{"formula": "half-Heusler TiPtGe", "sg": "F4̄3m", "case": "C dopant on a Ge site", "xc": "r2SCAN with HSE06 band edges", "remark": "further charges may be stable", "zero-phonon line (ZPL) for hole capture at q = -4 [eV]": 1.21, "Franck–Condon relaxation energy on hole trapping by the -4 charge state [eV]": 0.09, "mean phonon energy ħω for hole capture at q = -4 [meV]": 35, "lower limit on the Huang–Rhys factor for hole capture by a center of charge -4": 2.7, "classical barrier for nonradiative hole capture in charge state -4 [eV]": 3.29, "luminescence band maximum for radiative capture of a hole by the defect with charge -4 [eV]": 1.12}
{"formula": "olivine-type LiScGeO₄", "xc": "r2SCAN meta-GGA", "electron density-of-states effective mass [m0]": 0.64, "effective conduction band density of states (300 K) [cm⁻³]": 1.3e+19, "gap to the next-higher conduction band [eV]": 0.41, "effective mass (holes) [m0]": 2.6, "hole density-of-states effective mass [m0]": 5.1, "N_v at room temperature [cm⁻³]": 2.9e+20}
{"formula": "La₃CuO₂S₃", "sg": "Pnma", "case": "S monovacancy, 4c site (0.28, 0.25, 0.71), most favorable growth conditions for this defect", "xc": "r2SCAN with HSE06 band edges", "defect formation energy at mid-gap [eV]": 1.80}
{"formula": "C3H12Li2N6O7S", "sg": "C2/c", "xc": "HSE06 hybrid DFT", "computed smallest direct band-gap energy E_g,dir [eV]": 7.10, "computed E_g (with SOC) [eV]": 7.10}
{"formula": "Y₂Zn₃", "sg": "Cmcm", "xc": "r2SCAN meta-GGA", "density of electronic states at ε_F [per eV per atom]": 0.68}
{"formula": "NiSiO₃ (nickel metasilicate)", "sg": "C2/c", "xc": "r2SCAN+U and HSE06", "strongest IR peak position [cm^-1]": 914, "maximum IR mode intensity [km/mol]": 613, "IR intensity summed over all modes [km/mol]": 3449, "highest polar LO phonon frequency [cm^-1]": 1136}
{"formula": "IrCu₃", "sg": "Pnma", "xc": "G0W0 from r2SCAN", "G0W0 quasiparticle lifetime of electrons 2 eV above the Fermi level [fs]": 6.4, "G0W0 electron inelastic mean free path at 2 eV [nm]": 5.2, "G0W0 electron inelastic mean free path at 5 eV [nm]": 1.87, "G0W0 hole lifetime at 2 eV [fs]": 6.7, "G0W0 hole inelastic mean free path at 2 eV [nm]": 0.8}
{"formula": "Ba₃AgZn₂", "sg": "P4/mmm", "xc": "r2SCAN meta-GGA", "incompressibility [GPa]": 23}